{"compound": "rhombohedral HgBaK2Cl6", "space_group": "R3", "method": "r²SCAN+rVV10", "cell volume V (hexagonal axes) [Å³]": 956.1, "number of formula units Z": 3}
{"compound": "pyrite-type MnTe2", "space_group": "Pa-3", "method": "MACE-MPA-0 (a learned potential that was trained on PBE), at its own relaxed structure and not DFT's", "cell volume V [Å³]": 300.1, "number of formula units Z": 4}